Calculated properties

[DFT (r2SCAN)] trigonal Rb3OsBr2F6 (space group P-3m1, No. 164): magnetic moment = 0.00 μB per formula unit
[HSE12s] orthorhombic Co3Fe3Cu2 (space group Cmmm, No. 65) (remark: doubtful: the cell isn't fully relaxed; another spin order may be lower): magnetic moment = 16.29 μB per formula unit